| compound | symmetry | theory | result |
|---|---|---|---|
| rubidium sodium silver oxide (RbNa₂AgO₂) | I4/mmm, tetragonal | MACE-MPA-0 (machine-learned potential) | conventional cell volume (Z = 2) 228.4 Å³ |
| Ba₆RhIr intermetallic | C2/m, monoclinic | r²SCAN+rVV10 | conventional cell volume (16 atoms) 748.6 Å³; volume per atom 46.79 Å³ |
| Cs3Bi2Cu3S6 | C2/m | r2SCAN | conventional cell volume 738.1 Å³; number of atoms in the cell 28 |
| rubidium sodium scandium selenide (RbNa₂Sc₃Se₆) | Cm, monoclinic | PET-OMAD-S (machine-learned potential) | conventional cell volume (24 atoms) 585.9 Å³; volume per atom 24.41 Å³ |
| Zn₇ReO₈(O₂)₄ | P1, triclinic | r2SCAN | conventional cell volume 294.2 Å³; number of atoms in the cell 24 |
| copper zirconium sulfide (Cu₄ZrS₄) | I-42m, tetragonal | PBEsol | conventional cell volume (18 atoms) 320.0 Å³; volume per atom 17.78 Å³ |
| In5GaSe6 | Cm | r²SCAN+D3(BJ) | conventional cell volume 689.1 Å³; number of atoms in the cell 24; volume per atom 28.71 Å³ |
| NbCoNiCu intermetallic | Pmmm, orthorhombic | LDA | conventional cell volume (4 atoms) 47.81 Å³ |
| zinc tin sulfide (ZnSnS₃) | Cmc2₁, orthorhombic | r²SCAN+rVV10 | conventional cell volume (20 atoms) 432.6 Å³; volume per atom 21.63 Å³ |
| potassium tetrasilicate (K₂Si₄O₉) | P6₃/m, hexagonal | r2SCAN | conventional cell volume (30 atoms) 360.9 Å³ |
| zircon-type dysprosium orthovanadate | - | PBEsol | conventional cell volume 314.9 Å³; number of formula units Z 4 |
| ZnSnSb2 | I-42d | r2SCAN | conventional cell volume 505.3 Å³; number of formula units Z 4 |
| lead(II) titanate (PbTiO₃) | Pm-3m, cubic | LDA | conventional cell volume 58.60 Å³; number of atoms in the cell 5; volume per atom 11.72 Å³ |
| La₄B₂O₅ | C2/m, monoclinic | SevenNet-l3i5 (machine-learned potential) | conventional cell volume 319.6 Å³; number of atoms in the cell 22 |
| BaAl₂SiO₆ | P1, triclinic | r2SCAN | conventional cell volume 135.0 Å³; number of formula units Z 1; volume per atom 13.50 Å³ |
| Pb₄Se₂STe | Cmmm, orthorhombic | LAK | conventional cell volume 510.9 Å³; number of formula units Z 2; volume per atom 31.93 Å³ |
| Dion–Jacobson layered perovskite CsSr₂Nb₃O₁₀ | - | r²SCAN+D3(BJ)-ATM | conventional cell volume 237.8 Å³; number of atoms in the cell 16; volume per atom 14.86 Å³ |
| Mg₂AlSbN₄ | Pmn2₁, orthorhombic | r2SCAN | conventional cell volume 200.6 Å³; number of atoms in the cell 16 |
| B₄NP₂As | P3m1, trigonal | GFN1-xTB (tight binding) | conventional cell volume 86.54 Å³; number of atoms in the cell 8 |
| hafnium zirconium tin sulfide (HfZrSn₂S₈) | C2/m, monoclinic | PET-MAD-S 1.6+D3(BJ) (machine-learned potential) | conventional cell volume 554.7 Å³; number of formula units Z 2; volume per atom 23.11 Å³ |
| scandium indium gallium nitride (Sc₂InGaN₄) | Pm, monoclinic | HSE06 | conventional cell volume (8 atoms) 111.3 Å³ |
| lanthanum copper selenide (La₂CuSe₄) | P2₁/m, monoclinic | r²SCAN+rVV10 | conventional cell volume (Z = 2) 343.7 Å³ |
| HfNb3S6 | R-3 | HSE03 | conventional cell volume (hexagonal axes) 1269 Å³; number of atoms in the cell 60 |
| Ca₂Zn₂Ga intermetallic | Immm, orthorhombic | r2SCAN | conventional cell volume 222.7 Å³; number of formula units Z 2 |
| yttrium zinc antimonide (YZn₆Sb) | P4/mmm, tetragonal | PBEsol | conventional cell volume (8 atoms) 146.4 Å³ |
| VHI | P63/mmc | PBEsol | conventional cell volume 135.7 Å³; number of formula units Z 2 |
| Sr2NbPbO6 | P4/mmm | PBE | conventional cell volume (10 atoms) 153.7 Å³; volume per atom 15.37 Å³ |
| rubidium niobate (RbNbO₃) | P-31c, trigonal | r2SCAN | conventional cell volume (Z = 4) 326.6 Å³ |
| thorium thallium indium fluoride (ThTlInF₆) | P-6, hexagonal | r2SCAN | conventional cell volume (9 atoms) 156.3 Å³ |
| zirconium nickel indium antimonide (Zr₂Ni₂InSb) | P-4m2, tetragonal | LDA | conventional cell volume 108.7 Å³; number of atoms in the cell 6; volume per atom 18.11 Å³ |
| barium vanadium selenide (BaVSe₃) | P2₁/m, monoclinic | r²SCAN+rVV10 | conventional cell volume 272.6 Å³; number of formula units Z 2 |
| Ni₂GeAs₂TeO₁₂ | P312, trigonal | HSE06 | conventional cell volume (Z = 1) 191.9 Å³ |